Calculated properties

Hf$_{2}$Ti$_{3}$B$_{2}$C$_{3}$ in Cm by DFT-PBE → cell volume V (20 atoms) 235.5 Å³, volume per atom 11.78 Å³
Ca$_{2}$TiVN$_{4}$ in P4mm by DFT (r2SCAN) → volume of the conventional unit cell (8 atoms) 104.8 Å³